First-principles data

When tetragonal FeRhPt2 (No. 123) is calculated with r2SCAN, the L* value is 86, the a* is 0.00, the b* is 0.00 and the chroma (C*ab) is 0.00. We ran r2SCAN on orthorhombic Lu3BC3 (No. 63) and found that its L* value is 64, its a* is 2, its b* is 5 and its chroma (C*ab) is 5. When monoclinic MgPdPt (No. 6) is calculated with r2SCAN, the L* value is 82, the a* is 3, the b* is 6 and the chroma (C*ab) is 6. We ran r2SCAN on tetragonal ScTi2GaC (No. 123) and found that its L* value is 76, its a* is 0.00, its b* is -5 and its chroma (C*ab) is 5. When tetragonal Rh2ZnB2 (No. 139) is calculated with r2SCAN, the L* value is 72, the a* is -1, the b* is -1 and the chroma (C*ab) is 1. We ran r2SCAN on hexagonal Ni6PtSb (No. 187) and found that its L* value is 84, its a* is 0.00, its b* is 7 and its chroma (C*ab) is 7. When cubic Zr2Ru6C (No. 225) is calculated with r2SCAN, the L* value is 75, the a* is 3, the b* is -3 and the chroma (C*ab) is 4. When cubic Sr2Ir (No. 225) is calculated with r2SCAN, the L* value is 66, the a* is 19, the b* is -5 and the chroma (C*ab) is 19.